Simulation summary

When Cs2LiRhF6 (Fm-3m) is calculated with optB88-vdW, the cell volume V is 627.1 Å³ and the number of atoms in the cell is 40.
When ruthenium iridium oxide (Ru7IrO16) (#71) is calculated with DFT-r2SCAN, the cell volume V is 503.5 Å³ and the number of atoms in the cell is 48.
We ran DFT-PBEsol on SnGe3Te4 (#8) and found that its cell volume V is 435.8 Å³, its number of formula units Z is 2 and its volume per atom is 27.24 Å³.
When Mg5SSe4 (I4/mmm) is calculated with DFT-PBEsol, the cell volume V is 393.6 Å³ and the number of formula units Z is 2.
When gold rhodium oxide (AuRhO2) (#166) is calculated with SevenNet-l3i5 (machine-learned potential), the cell volume V (hexagonal axes, 12 atoms) is 159.2 Å³.
When the Pt-Pd-Li-Ga compound PtPdLiGa (#99) is calculated with PET-OMAD-S (machine-learned potential), the cell volume V is 53.70 Å³ and the number of formula units Z is 1.
We ran DFT-PBEsol on Ta2Sb2SO (#2) and found that its cell volume V (12 atoms) is 236.5 Å³ and its volume per atom is 19.71 Å³.
When Zn5S3SeTe (#44) is calculated with DFT-PBEsol, the cell volume V is 428.5 Å³, the number of formula units Z is 2 and the volume per atom is 21.43 Å³.